Task: estimate the r2SCAN result for PrCu2Si2 in I4/mmm.
Answer: mean force-constant self-term for Pr 139 N/m, mean force-constant self-term for Cu 91 N/m and mean force-constant self-term for Si 153 N/m

Task: estimate the r2SCAN+U result for BaCoOsO6 in P312.
Answer: mean force-constant self-term for Ba 76 N/m, mean force-constant self-term for Co 473 N/m, mean force-constant self-term for Os 776 N/m and mean force-constant self-term for O 236 N/m